Simulation summary

crystal; case; functional; remark; migration barrier (in all three dimensions) [eV]
corundum Al₂O₃; As hopping between interstitial positions, q=-1; RPA+ on r²SCAN's orbitals; this method missed its lab check; 1.41
diamond-cubic Si; Co hopping between interstitial positions, q=0, unpaired electrons: 1; DFT-HSE06; -; 0.17